Computed values

[DFT (r2SCAN)] Mg2CaF6 in C2/m, at 300 K: lattice contribution to the thermal conductivity along a within one grain of size 100 nm = 3.2 W/m-K, lattice contribution to the thermal conductivity along b within one grain of size 100 nm = 5.2 W/m-K, intragrain lattice thermal conductivity along c for a grain size of 100 nm = 3.3 W/m-K
[r2SCAN+U] MnVO5P in P-1, at 300 K: lattice contribution to the thermal conductivity along a within one grain of size 100 nm = 5.3 W/m-K, lattice contribution to the thermal conductivity along b within one grain of size 100 nm = 4.6 W/m-K, intragrain lattice thermal conductivity along c for a grain size of 100 nm = 4.0 W/m-K
[r2SCAN+rVV10] ThCuRbS3 in Cmcm, at 300 K: lattice contribution to the thermal conductivity along a within one grain of size 100 nm = 2.1 W/m-K, lattice contribution to the thermal conductivity along b within one grain of size 100 nm = 0.52 W/m-K, intragrain lattice thermal conductivity along c for a grain size of 100 nm = 1.7 W/m-K
[DFT (r2SCAN)] CaCuMg14O16 in Pmmm, at 300 K: lattice contribution to the thermal conductivity along a within one grain of size 100 nm = 8.8 W/m-K, lattice contribution to the thermal conductivity along b within one grain of size 100 nm = 8.8 W/m-K, intragrain lattice thermal conductivity along c for a grain size of 100 nm = 7.0 W/m-K
[r2SCAN+rVV10] CaSr5S6 in C2/m, at 300 K: lattice contribution to the thermal conductivity along a within one grain of size 100 nm = 4.2 W/m-K, lattice contribution to the thermal conductivity along b within one grain of size 100 nm = 3.9 W/m-K, intragrain lattice thermal conductivity along c for a grain size of 100 nm = 4.3 W/m-K
[DFT (r2SCAN)] CaBaLi2P2 in P-3m1, at 300 K: lattice contribution to the thermal conductivity along a within one grain of size 100 nm = 1.4 W/m-K, lattice contribution to the thermal conductivity along b within one grain of size 100 nm = 1.4 W/m-K, intragrain lattice thermal conductivity along c for a grain size of 100 nm = 0.79 W/m-K
[r2SCAN+U] ZrCoSbO6 in P4_2nm, at 300 K: lattice contribution to the thermal conductivity along a within one grain of size 100 nm = 5.6 W/m-K, lattice contribution to the thermal conductivity along b within one grain of size 100 nm = 5.6 W/m-K, intragrain lattice thermal conductivity along c for a grain size of 100 nm = 5.1 W/m-K
[DFT (r2SCAN)] Sc2SeO6 in P321, at 600 K: lattice contribution to the thermal conductivity along a within one grain of size 100 nm = 2.4 W/m-K, lattice contribution to the thermal conductivity along b within one grain of size 100 nm = 2.4 W/m-K, intragrain lattice thermal conductivity along c for a grain size of 100 nm = 3.0 W/m-K